Simulation summary

HSE06 gives MoO2Pb (P3m1) a calculated band gap of 0.00 eV.
r2SCAN+rVV10 gives Si-terminated CoSi(111) (FeSi structure) covered by Rh(111) (remark: this method failed its lab check) a work of separation of 4.41 J/m², a work of adhesion (at most twice the metal's surface energy) of 4.41 J/m² and a contact angle of 49 degrees.
r²SCAN gives Ba2CsN15 (Pnma) a r2SCAN gap without the coupling of 4.35 eV.
r²SCAN gives Ag2Au4Pd3 (C2/m) a unscreened plasma energy of free electrons of 5.78 eV, a least unscreened plasma energy over polarisations of 5.38 eV, a plasmonic quality −ε1/ε2 at 633 nm of 0.44, a sunlight absorbed by an opaque piece of 35 %, a daylight through a 10 nm film of 31 % and a width of hyperbolic range of 0.00 eV.